Computed values

r²SCAN+U run on Rb3Cr2Cl9 (space group R3m) finished: maximum magnetic moment on an individual atom = 2.69 μB, net magnetization = 0.00 T, ferromagnetic stabilization energy relative to the lowest competing magnetic order = -2 meV per magnetic atom
r²SCAN+U run on MnMo2O7 (space group P6_3/m) finished: maximum magnetic moment on an individual atom = 4.20 μB, net magnetization = 0.00 T, ferromagnetic stabilization energy relative to the lowest competing magnetic order = -3 meV per magnetic atom
GGA-PBE run on Eu2RhSi (space group Amm2) finished: maximum magnetic moment on an individual atom = 6.75 μB, net magnetization = 1.64 T, absolute value of the spin polarization at EF = 41 %, ferromagnetic stabilization energy relative to the lowest competing magnetic order = 5 meV per magnetic atom
r²SCAN+U run on LiVO2 (space group P3m1) finished: maximum magnetic moment on an individual atom = 1.47 μB, net magnetization = 0.00 T, ferromagnetic stabilization energy relative to the lowest competing magnetic order = -40 meV per magnetic atom
r²SCAN run on Ni2P2O7 (space group P-31m) finished: maximum magnetic moment on an individual atom = 1.68 μB, net magnetization = 0.00 T, ferromagnetic stabilization energy relative to the lowest competing magnetic order = -12 meV per magnetic atom
r²SCAN run on YbVO4 (space group I41/amd) finished: maximum magnetic moment on an individual atom = 0.96 μB, ferromagnetic stabilization energy relative to the lowest competing magnetic order = 2 meV per magnetic atom
r²SCAN+rVV10 run on TlUS3 (space group R-3) finished: maximum magnetic moment on an individual atom = 1.22 μB, net magnetization = 0.00 T
GGA-PBE run on LiVBr3 (space group R-3c) finished: maximum magnetic moment on an individual atom = 2.54 μB, net magnetization = 0.28 T, ferromagnetic stabilization energy relative to the lowest competing magnetic order = 5 meV per magnetic atom